First-principles data

HSE06 run on FePTe (space group P2_1/c, no. 14) finished: volume of the unit cell (Z = 4) = 195.0 Å³, volume per atom = 16.25 Å³
PET-OMat-S (machine-learned potential) run on MgPd4Ag4 intermetallic (space group I4/mmm, no. 139) finished: volume of the unit cell (18 atoms) = 296.8 Å³